First-principles data

compound; space group; functional; result
Ba₅SrAu₅; No. 12; DFT (r2SCAN); "elastic shear modulus 11.5 GPa; E 30.0 GPa; Poisson ratio (ν) 0.30; density ρ 6.77 g/cm³; bulk modulus 25.6 GPa; universal anisotropy index A^U 1.5"
Ba₃AgZn₂; No. 123; DFT (r2SCAN); "elastic shear modulus 14.0 GPa; E 35.0 GPa; Poisson ratio (ν) 0.25; density ρ 5.29 g/cm³; bulk modulus 23.3 GPa; universal anisotropy index A^U 0.06"
Mo3ReSi8; Pm; DFT (r2SCAN); "elastic shear modulus 152 GPa; E 368 GPa"
FeBrCl₂; No. 15; r²SCAN+U+rVV10; "elastic shear modulus 7 GPa; E 17 GPa"
Ta₅Mn; No. 123; DFT (r2SCAN); "elastic shear modulus 79.4 GPa; E 212 GPa; Poisson ratio (ν) 0.34; density ρ 15.8 g/cm³; bulk modulus 214 GPa; universal anisotropy index A^U 0.04"
K₂MnSe₂; No. 72; r²SCAN+rVV10; "elastic shear modulus 10.6 GPa; E 28.0 GPa; Poisson ratio (ν) 0.32; density ρ 3.29 g/cm³; bulk modulus 26.1 GPa; universal anisotropy index A^U 0.98"
ScMgZnIn; No. 47; DFT (r2SCAN); "elastic shear modulus 36.5 GPa; E 92.4 GPa; Poisson ratio (ν) 0.27; density ρ 5.18 g/cm³; bulk modulus 65.7 GPa; universal anisotropy index A^U 3.7"
AgCdF₆; No. 2; r²SCAN+rVV10; "elastic shear modulus 15 GPa; E 41 GPa"
RuRh₄Pt₅; No. 123; DFT (r2SCAN); "elastic shear modulus 120 GPa; E 312 GPa; Poisson ratio (ν) 0.30; density ρ 17.1 g/cm³; bulk modulus 260 GPa; universal anisotropy index A^U 0.30"
Y2ScAl2; P4/mbm; DFT (r2SCAN); "elastic shear modulus 43.4 GPa; E 107 GPa; Poisson ratio (ν) 0.23; density ρ 3.64 g/cm³; bulk modulus 65.6 GPa; universal anisotropy index A^U 1.1"
Bi12FeO20; I222; r²SCAN+U; "elastic shear modulus 29.6 GPa; E 76.3 GPa; Poisson ratio (ν) 0.29; density ρ 9.02 g/cm³; bulk modulus 60.0 GPa; universal anisotropy index A^U 0.91"
Tl₂HfTe₃; No. 11; DFT (r2SCAN); "elastic shear modulus 15 GPa; E 37 GPa"